First-principles data

Q: What does r²SCAN give for monoclinic O4SnTi (Cm) (remark: signs depend on the cell's orientation)?
A: The Pockels coefficient r33 is 8.72 pm/V, the Pockels coefficient r42 is 5.01 pm/V, the Pockels coefficient r11 is -3.33 pm/V, the Pockels coefficient r62 is -3.21 pm/V, the Pockels coefficient r13 is 3.02 pm/V and the Pockels coefficient r51 is 2.90 pm/V.

Q: What does r²SCAN give for monoclinic Mg2O3Zn (Cc) (remark: signs depend on the cell's orientation)?
A: The Pockels coefficient r23 is 0.96 pm/V, the Pockels coefficient r42 is 0.90 pm/V, the Pockels coefficient r31 is 0.05 pm/V and the Pockels coefficient r53 is -0.01 pm/V.

Task: estimate the r2SCAN and r2SCAN+rVV10 result for orthorhombic Au3NbSe2Te2 (Cmm2) (remark: signs depend on the cell's orientation).
Answer: Pockels coefficient r42 2.35 pm/V, Pockels coefficient r23 2.08 pm/V, Pockels coefficient r13 -1.33 pm/V, Pockels coefficient r33 -0.97 pm/V and Pockels coefficient r51 -0.51 pm/V

Q: What does r²SCAN give for monoclinic K2HAsO4·6H2O (Cc) (remark: signs depend on the cell's orientation)?
A: The Pockels coefficient r42 is 0.67 pm/V, the Pockels coefficient r21 is -0.17 pm/V, the Pockels coefficient r11 is 0.08 pm/V and the Pockels coefficient r62 is -0.03 pm/V.

Task: estimate the r2SCAN and r2SCAN+rVV10 result for tetragonal CuInSe2 (I-42m) (remark: signs depend on the cell's orientation).
Answer: Pockels coefficient r41 4.70 pm/V and Pockels coefficient r63 2.84 pm/V

Q: What does r²SCAN give for rhombohedral C3Lu2N6 (R32) (remark: signs depend on the cell's orientation)?
A: The Pockels coefficient r11 is -3.85 pm/V and the Pockels coefficient r41 is 0.11 pm/V.

Q: What does r2SCAN and r2SCAN+rVV10 give for tetragonal GaInMgTe4 (I-4) (remark: signs depend on the cell's orientation)?
A: The Pockels coefficient r63 is -5.52 pm/V, the Pockels coefficient r41 is -5.01 pm/V, the Pockels coefficient r51 is 1.55 pm/V and the Pockels coefficient r13 is 1.50 pm/V.

Q: What does r2SCAN and r2SCAN+rVV10 give for tetragonal Se4SnZn2 (I-4) (remark: signs depend on the cell's orientation)?
A: The Pockels coefficient r41 is 4.31 pm/V, the Pockels coefficient r63 is 4.23 pm/V, the Pockels coefficient r51 is 1.24 pm/V and the Pockels coefficient r13 is 0.81 pm/V.

Q: What does r²SCAN give for tetragonal Ag2F2SeSr2Te (P4mm) (remark: signs depend on the cell's orientation)?
A: The Pockels coefficient r13 is -0.76 pm/V, the Pockels coefficient r33 is 0.31 pm/V and the Pockels coefficient r51 is 0.00 pm/V.

Q: What does r2SCAN and r2SCAN+rVV10 give for monoclinic Ga2Te5 (Cc) (remark: signs depend on the cell's orientation)?
A: The Pockels coefficient r33 is -11.4 pm/V, the Pockels coefficient r13 is -2.73 pm/V, the Pockels coefficient r51 is -1.82 pm/V, the Pockels coefficient r11 is 1.40 pm/V, the Pockels coefficient r31 is 0.56 pm/V and the Pockels coefficient r42 is -0.54 pm/V.

Q: What does r²SCAN give for hexagonal F6Rb2Ti (P6_3mc) (remark: signs depend on the cell's orientation)?
A: The Pockels coefficient r13 is -0.75 pm/V, the Pockels coefficient r33 is -0.49 pm/V and the Pockels coefficient r51 is 0.00 pm/V.

Task: estimate the r²SCAN result for tetragonal HgMg2S4Zn (I-42m) (remark: signs depend on the cell's orientation).
Answer: Pockels coefficient r63 4.20 pm/V and Pockels coefficient r41 2.93 pm/V